Computed values

Formula & Space group & System & Functional & Remark & Result \\
\hline
Y$_6$C$_2$PSe$_3$ & C2/m, No. 12 & - & r2SCAN meta-GGA & - & density of states at the Fermi energy 0.18 per eV per atom \\
Pt$_2$PdMn$_3$ & P3m1, No. 156 & - & DFT (PBEsol) & not the ground state; without LO-TO splitting & highest Γ-point phonon frequency 295 cm^-1 \\
barium ditelluride & Pnma, No. 62 & - & r²SCAN + SOC & The undoped crystal's own electrons and holes change the coefficient by 10 μV/K or more up to 10¹⁸ per cm³ at 600 K and up to 10¹⁹ at 900 K, and the second set's often at heavier doping and lower temperature too. Those values, of which some even have their sign reversed, hang on the gap, and on giving electrons and holes the same relaxation time. r2SCAN usually makes a gap too narrow. HSE06 gives these bands a gap of 0.76 eV & conductivity-to-relaxation-time ratio (undoped, a direction, 300 K) 3.6e-05 ×10¹⁸ per Ω m s; conductivity-to-relaxation-time ratio (undoped, a direction, 600 K) 0.026 ×10¹⁸ per Ω m s; conductivity-to-relaxation-time ratio (undoped, a direction, 900 K) 0.25 ×10¹⁸ per Ω m s; undoped electrical conductivity over relaxation time along the b axis at room temperature 0.00012 ×10¹⁸ per Ω m s; undoped electrical conductivity over relaxation time along the b axis at 600 K 0.084 ×10¹⁸ per Ω m s; undoped electrical conductivity over relaxation time along the b axis at 900 K 0.88 ×10¹⁸ per Ω m s \\
CaHCl(001)/monoclinic Ga$_2$O$_3$(100) stack & - & - & r²SCAN+rVV10 with HSE06 band edges & - & valence band offset (CaHCl relative to Ga$_2$O$_3$) 0.566 eV; conduction band offset (CaHCl relative to Ga$_2$O$_3$) 1.32 eV \\
BaTi(PO$_4$)$_2$ & P-3m1, No. 164 & - & r2SCAN meta-GGA & - & hull distance 18 meV per atom; atomization energy per atom 5.97 eV atom⁻¹; mass density 3.68 g/cm³ \\
MgWO4 & P2/c & at 300 K & r2SCAN meta-GGA & - & third- to second-order force ratio F$_3$/F$_2$ in percent at classical thermal displacements 14; four-phonon scattering as a percentage of all scattering of heat-carrying phonons 6; coherence contribution to lattice thermal conductivity in percent 5 \\
SBr & Aea2, No. 41 & under 6 GPa & HSE06+D3 & - & d$_{max}$ from Br to its first coordination shell 2.231 Å; relative volume variation -32.84 % \\
Pt$_3$RhNi$_2$Al$_6$ & I4mm, No. 107 & - & DFT (PBEsol) & - & formation energy from the elements -0.87 eV atom⁻¹ \\
Bi2NiO6 & P42/mnm & - & r²SCAN+DMFT at 600 K with no U on the anions & as a metal, which may be false & conductivity spectral weight from 0 to 0.5 eV in DMFT, normalised to its band-theory value 26 %; daylight transmittance of a 10 nm film of the metal from dynamical mean-field theory 60 %; DMFT solar absorptance of a flat metal surface 76 %; optical absorption coefficient α at λ = 633 nm (DMFT) 18.6 per μm; DMFT reflectance at 633 nm 26 %; paramagnetic-phase gap from DMFT optics 0.0 eV \\
HfZr$_2$S$_6$ & C2/m, No. 12 & - & rVV10 & - & directionally averaged hole effective mass (harmonic mean) 0.704 m₀; G$_{VRH}$ 24.82 GPa; aggregate Young's modulus Y (VRH) 61.51 GPa; ν (Hill average) 0.239 \\
Ga5AlB2N8 & P3m1 & - & CAM-B3LYP & - & calculated E$_g$ (direct) 7.193 eV \\
Na$_2$Cu$_7$O$_2$(SeO$_3$)$_4$Cl$_4$ & P-1, No. 2 & - & r²SCAN+U & - & spin splitting between the valence band edges 0.25 eV; width of the fully spin-polarized energy window above the CBM 0.07 eV \\
CsTbGeS$_4$ & P2$_1$, No. 4 & - & r²SCAN+rVV10 & - & m*$_{DOS}$ (electrons) 2.6 m₀; conduction-band effective DOS at room temperature 1.1e+20 cm⁻³; spacing of the two lowest CBs 0.30 eV; hole eff. mass 1.0 m₀; hole density-of-states effective mass 2.7 m₀; effective density of states for holes at room temperature 1.1e+20 cm⁻³ \\
(211)-oriented FeCoP surface & F-43m, No. 216 & - & r2SCAN meta-GGA & - & surface energy σ 1.91 J/m^2 \\
SrRh$_6$Sn$_6$ & Immm, No. 71 & - & r2SCAN meta-GGA & - & modulus of rigidity (G) 76.8 GPa; modulus of elasticity 195 GPa; Poisson's ratio (μ) 0.27; mass density 9.70 g/cm³; incompressibility K 140 GPa; universal anisotropy factor A$_U$ 0.31 \\
TlAg2InSe4 & I-4 & - & r²SCAN+rVV10 & - & reflectance dip wavelength 570 nm; reflectivity at the bottom of the spectral dip 22 % \\